Calculations on NiAs-type VP (P63/mmc) with PET-OMAD-S (machine-learned potential) yield a unit cell volume (Z = 2) of 51.46 Å³ and a volume per atom of 12.87 Å³. With PBEsol, we obtain for PbSn<sub>3</sub>Se<sub>2</sub>Te<sub>2</sub> (Fmm2, No. 42) a unit cell volume (32 atoms) of 953.1 Å³ and a volume per atom of 29.78 Å³. Calculations on intermetallic Na<sub>2</sub>Tl (C222<sub>1</sub>, No. 20) with r2SCAN yield a volume of the unit cell (48 atoms) of 1426 Å³ and a volume per atom of 29.71 Å³. With PBEsol, we obtain for Sr2Y (I4/mmm) a volume of the unit cell of 255.0 Å³, a number of atoms in the cell of 6 and a volume per atom of 42.49 Å³. With PET-OMAD-S+D3(BJ) (machine-learned potential), we obtain for C<sub>4</sub>MnNO<sub>5</sub> (C2/c, No. 15) a conventional cell volume of 663.5 Å³ and a number of atoms in the cell of 44. With r2SCAN+rVV10, we obtain for the cesium manganese iron phosphide CsMnFeP<sub>2</sub> (Cmme, No. 67) a unit-cell volume (20 atoms) of 454.2 Å³. Calculations on the strontium yttrium silver fluoride SrYAgF<sub>6</sub> (P-31c, No. 163) with r2SCAN yield a unit cell volume (Z = 2) of 317.3 Å³. Calculations on Cu3Ge (I4/mmm) with SCAN+rVV10 yield a conventional cell volume of 96.10 Å³ and a number of atoms in the cell of 8. With r2SCAN, we obtain for intermetallic Gd<sub>6</sub>NiAl<sub>2</sub> (Immm, No. 71) a unit cell volume of 972.7 Å³, a number of formula units Z of 4 and a volume per atom of 27.02 Å³. Calculations on Ge2MoN4 (P63/mmc) with r2SCAN yield a cell volume of 160.9 Å³, a number of formula units Z of 2 and a volume per atom of 11.49 Å³. Calculations on intermetallic ZrMoAl (Cmcm, No. 63) with r2SCAN yield a unit-cell volume (Z = 8) of 430.1 Å³ and a volume per atom of 17.92 Å³. Calculations on rhombohedral tetraboron carbide with PET-OMat (a learned potential that was trained on PBE), at its own relaxed structure and not DFT's yield a unit cell volume (hexagonal axes, 45 atoms) of 334.3 Å³. Calculations on cubic SrHfO3 (Pm-3m) with PBEsol yield a cell volume (5 atoms) of 69.66 Å³. Calculations on intermetallic Y<sub>2</sub>AuZn (P4/mmm, No. 123) with r2SCAN yield a cell volume (Z = 1) of 91.20 Å³. Calculations on the rubidium cadmium antimonide RbCdSb (P4/nmm, No. 129) with r2SCAN+rVV10 yield a unit cell volume of 201.2 Å³ and a number of formula units Z of 2. Calculations on the indium gallium telluride InGaTe (P2<sub>1</sub>/m, No. 11) with r2SCAN+rVV10 yield a unit-cell volume (6 atoms) of 170.9 Å³ and a volume per atom of 28.49 Å³. Calculations on Al<sub>7</sub>P<sub>4</sub>Sb<sub>3</sub> (R3m, No. 160) with HISS yield a unit cell volume (hexagonal axes, Z = 3) of 999.5 Å³. Calculations on the scandium gold indium carbide Sc<sub>4</sub>AuInC<sub>2</sub> (P-6m2, No. 187) with r2SCAN yield a volume of the conventional unit cell (Z = 1) of 141.1 Å³. With r2SCAN, we obtain for intermetallic ScNbFeAl<sub>3</sub> (R-3m, No. 166) a unit-cell volume (hexagonal axes) of 577.1 Å³ and a number of formula units Z of 6. With LAK, we obtain for LiNa<sub>3</sub>B<sub>4</sub>C<sub>4</sub> (P-6m2, No. 187) a unit cell volume of 109.6 Å³, a number of formula units Z of 1 and a volume per atom of 9.132 Å³. With HSE06, we obtain for CsBaBiPoO6 (F-43m) a unit cell volume of 661.2 Å³ and a number of formula units Z of 4. With r2SCAN+rVV10, we obtain for the lanthanum germanide LaGe<sub>5</sub> (Immm, No. 71) a cell volume V (Z = 2) of 250.8 Å³. Calculations on PbBa<sub>2</sub>SiSe<sub>6</sub> (C2, No. 5) with PBEsol yield a unit cell volume of 601.1 Å³, a number of atoms in the cell of 20 and a volume per atom of 30.05 Å³. With r2SCAN, we obtain for K<sub>6</sub>Rb<sub>8</sub>Si<sub>4</sub>Te<sub>3</sub>F<sub>24</sub> (R-3m, No. 166) a unit-cell volume (hexagonal axes, Z = 3) of 3027 Å³ and a volume per atom of 22.42 Å³.